First-principles data

## LiTiRhPb in F-43m
rVV10 results
remark: without LO-TO splitting
highest Γ-point phonon frequency: 357 cm^-1